At the DFT (r2SCAN) level, TaW in Imma, No. 74 shows a worst-axis resistivity scaling figure of merit ρ_0 × λ of 11.0 ×10⁻¹⁶ Ω m².
According to DFT-LDA, SnSb3 in Pmm2, No. 25 has an electronic density of states near the Fermi level (within about 0.2 eV) of 0.381 states/eV per atom.
At the hybrid DFT (HSE06) level, YCu3Al4O12 in Im-3, No. 204 shows a calculated min. direct gap of 2.91 eV.
At the DFT (r2SCAN) level, GaVO4 in Cmcm, No. 63 shows an elastic constant C44 of 74.4 GPa, an elastic constant C55 of 56.6 GPa and an elastic constant C66 of 60.6 GPa.
At the DFT (r2SCAN) level, Ti2Ta2O9 in C2/m shows a shear modulus G of 41.9 GPa and an elastic modulus of 113 GPa.
At the DFT (r2SCAN) level, Fe2TiSi in Fm-3m, No. 225 (T/K = 600) shows a 50% quantile of the κ_L-weighted phonon frequency distribution of 214 1/cm and a 90% quantile of the κ_L-weighted phonon frequency distribution of 309 1/cm.
According to r2SCAN + SOC, Y2H2BrCl3 in P3m1 has a spin splitting ΔE_VB of 84 meV and a conduction-band spin splitting of 0.00 meV.
According to r2SCAN+U+rVV10 shifted to the HSE06 gap, Cs4Mn3Cl10 in I4/mmm, No. 139 has a RI (long-wavelength limit) of 1.75, a high-frequency dielectric constant ε_∞ of 3.06, a refractive index n (λ = 589 nm) of 1.78, a birefringence Δn at long wavelengths of 0.001, a double refraction for 589 nm light of 0.001 and an Abbe number (ν_d) of 41.